DFT results

Within HSE06+D3, NaNbS2 (space group P63/mmc) is found to have a volume of the unit cell of 133.6 Å³ and a number of atoms in the cell of 8.
ScRu2GeSi (space group I4mm, no. 107) was studied in SevenNet-0 (machine-learned potential), where its cell volume (10 atoms) equals 166.8 Å³.
Within r²SCAN, Rb2SiF2Cl4 (space group C2/m, no. 12) is found to have a unit cell volume (18 atoms) of 450.4 Å³.
Within GGA-PBEsol, Na8Ag3Cd (space group P422, no. 89) is found to have a unit cell volume of 322.0 Å³ and a number of formula units Z of 1.
galena (PbS) (space group Fm-3m) was studied in LAK, where its unit cell volume equals 224.7 Å³ and its number of atoms in the cell equals 8.
Within DFT-LDA, Mg2HgIn2Ga (space group Pm, no. 6) is found to have a cell volume V (12 atoms) of 249.4 Å³.
Tl6SI4 (space group P4/mnc, no. 128) was studied in BEEF-vdW, where its unit cell volume equals 965.8 Å³ and its number of formula units Z equals 2.
Within r²SCAN+rVV10, Cu3Ni2S12 (space group P2/m, no. 10) is found to have a volume of the unit cell (Z = 1) of 277.6 Å³.
TaVC2 (space group P4/mmm) was studied in GGA-PBEsol, where its volume of the unit cell (4 atoms) equals 40.09 Å³.
Within GGA-PBE, Rh3AsTe3 (space group Cm, no. 8) is found to have a unit cell volume of 296.2 Å³ and a number of formula units Z of 2.
Y5SbBi4 (space group Immm, no. 71) was studied in SevenNet-l3i5 (machine-learned potential), where its volume of the unit cell equals 630.8 Å³ and its number of formula units Z equals 2.
Within r²SCAN+rVV10, Ge4Te3I2 (space group Cm, no. 8) is found to have a unit cell volume (Z = 2) of 538.0 Å³.
K4CuAgBi2 (space group C2/m, no. 12) was studied in r²SCAN+rVV10, where its unit cell volume (16 atoms) equals 542.9 Å³.
Within PET-MAD-S 1.6 (machine-learned potential), double perovskite Cs2AgInF6 is found to have a cell volume V of 744.6 Å³, a number of atoms in the cell of 40 and a volume per atom of 18.62 Å³.
Within rev-vdW-DF2, InCu (space group P4/nmm, no. 129) is found to have a unit-cell volume of 73.59 Å³ and a number of formula units Z of 2.
Within PBE+D3(BJ), LiLaBr4 (space group R-3m, no. 166) is found to have a cell volume V (hexagonal axes, Z = 3) of 493.1 Å³.
Within GGA-PBEsol, CsAgF5 (space group C2/m) is found to have a cell volume of 252.3 Å³, a number of atoms in the cell of 14 and a volume per atom of 18.02 Å³.
SrPbS2 (space group P4/mmm, no. 123) was studied in DFT-LDA, where its unit cell volume (4 atoms) equals 102.7 Å³.
Within GGA-PBEsol, ScZnAlC2 (space group P-4m2, no. 115) is found to have a unit-cell volume of 65.80 Å³ and a number of formula units Z of 1.
cubic ScN was studied in MACE-MPA-0 (machine-learned potential), where its volume of the conventional unit cell equals 92.12 Å³ and its number of atoms in the cell equals 8.
CdHe2TiF6 (space group Fm-3m, no. 225) was studied in GGA-PBEsol, where its unit cell volume equals 548.3 Å³ and its number of formula units Z equals 4.
Within PET-OMat-S (machine-learned potential), Ga5As2Sb3 (space group Imm2, no. 44) is found to have a unit cell volume of 548.3 Å³ and a number of formula units Z of 2.
Zn3Hg3Se2S4 (space group Cm, no. 8) was studied in HISS, where its unit cell volume (24 atoms) equals 562.1 Å³.
Ni2Cu3Bi3 (space group Cmcm, no. 63) was studied in r²SCAN+rVV10, where its volume of the conventional unit cell equals 551.4 Å³ and its number of atoms in the cell equals 32.
Within rVV10, As3SbSe2Te4 (space group R3m) is found to have a cell volume V (hexagonal axes) of 855.2 Å³, a number of formula units Z of 3 and a volume per atom of 28.51 Å³.
LaGeN2F (space group Cmcm) was studied in r²SCAN, where its unit-cell volume equals 318.6 Å³ and its number of formula units Z equals 4.
Within r²SCAN, NiCuAl4 (space group C2/m, no. 12) is found to have a unit cell volume (Z = 2) of 163.7 Å³.
Within r²SCAN, Ta2MoN (space group P4/nmm, no. 129) is found to have a volume of the conventional unit cell (8 atoms) of 113.7 Å³ and a volume per atom of 14.21 Å³.
Within r²SCAN+rVV10, SrZnF4 (space group Cmc21, no. 36) is found to have a conventional cell volume of 322.2 Å³ and a number of atoms in the cell of 24.
Within HSE06+D3(BJ), ScSb3Se4TeS (space group Pm, no. 6) is found to have a conventional cell volume of 253.2 Å³, a number of atoms in the cell of 10 and a volume per atom of 25.32 Å³.
Within PET-MAD-S 1.6 (machine-learned potential), Mg3SbH3 (space group Pm-3m, no. 221) is found to have a unit-cell volume (Z = 1) of 144.5 Å³.
Within r²SCAN, KAgAl2S4 (space group I-42m, no. 121) is found to have a unit cell volume (Z = 2) of 376.1 Å³ and a volume per atom of 23.50 Å³.